First-principles data

crystal  space group  theory  result
ordered In0.25Al0.75Sb0.25As0.75  Pm, no. 6  PBEsol  volume of the conventional unit cell (8 atoms) 204.6 Å³
SiTeS  P2_1/c, no. 14  r2SCAN+rVV10  unit cell volume (Z = 4) 338.4 Å³
ZnAg2GeTe4  I-4, no. 82  LDA  unit cell volume (Z = 2) 466.1 Å³
NbTaAl2Se8  C2/m, no. 12  LDA  volume of the unit cell 503.1 Å³; number of formula units Z 2
ordered Sn0.25Ge0.25Si0.5O2  Pmmm, no. 47  PET-MAD-S 1.6+D3(BJ) (machine-learned potential)  conventional cell volume 110.1 Å³; number of atoms in the cell 12
Au2ZnGa3  Pn-3m  r2SCAN  conventional cell volume (12 atoms) 222.5 Å³
Ti7TaN4  P3m1, no. 156  r2SCAN  cell volume V (12 atoms) 149.6 Å³; volume per atom 12.47 Å³
Pt3RhSr2Sb4  P-4m2, no. 115  r2SCAN  cell volume (10 atoms) 231.4 Å³
ZrSiN2O  Cc, no. 9  WC  volume of the unit cell 308.9 Å³; number of atoms in the cell 20
YSeF  Pnma, no. 62  PET-MAD-S 1.6 (machine-learned potential)  conventional cell volume 263.0 Å³; number of atoms in the cell 12
Fe2B  C2/m  r2SCAN+rVV10  conventional cell volume 110.8 Å³; number of atoms in the cell 12; volume per atom 9.232 Å³
Co3Pt2PdNi2  Pmmm  EAM (force field)  conventional cell volume 98.37 Å³; number of atoms in the cell 8
Hg2ZnK3Sb3  R32, no. 155  PBE  unit-cell volume (hexagonal axes, 27 atoms) 962.4 Å³
Nb  Im-3m  PET-OMAD-S (machine-learned potential)  cell volume V 35.08 Å³; number of atoms in the cell 2; volume per atom 17.54 Å³
InRbI3  P-1, no. 2  r2SCAN+rVV10  unit cell volume 457.0 Å³; number of atoms in the cell 10
CrCuLaSrO5  C2/m, no. 12  r2SCAN  volume of the unit cell 457.2 Å³; number of atoms in the cell 36
WNaO2  R-3m, no. 166  PBEsol  unit cell volume (hexagonal axes, 12 atoms) 122.8 Å³
hexagonal MgB2  -  HSE06  unit cell volume 28.50 Å³; number of atoms in the cell 3
Pd25Cu6TlS14  Cm, no. 8  r2SCAN  conventional cell volume 1443 Å³; number of formula units Z 2
AgCs2Cl3  Immm, no. 71  r2SCAN+rVV10  cell volume (Z = 2) 416.2 Å³; volume per atom 34.68 Å³
OsCr2O6  P4_2/mnm, no. 136  r2SCAN+rVV10  conventional cell volume 179.1 Å³; number of atoms in the cell 18
W2TiSi2C5  R3m  r2SCAN  volume of the unit cell (hexagonal axes) 356.5 Å³; number of formula units Z 3
Mg3PN  R-3c, no. 167  r2SCAN  cell volume V (hexagonal axes) 431.7 Å³; number of formula units Z 6
LiNbPt2  P4/mmm  r2SCAN  cell volume V (Z = 1) 57.80 Å³